DFT results

According to r2SCAN meta-GGA, Mn in dilute solid solution in Ag₂Al₇Y₃ (R3̄m) (remark: it replaces Ag) has a heat of solution at saturation of 0.28 eV, a change of volume of -1.7 Å³ per solute atom and a solute moment of 3.6 μB.
At the r2SCAN meta-GGA level, Zr in dilute solid solution in SiTi₅ (R32) (remark: it replaces Ti) shows a heat of solution at saturation of 0.53 eV and a change of volume of 6.2 Å³ per solute atom.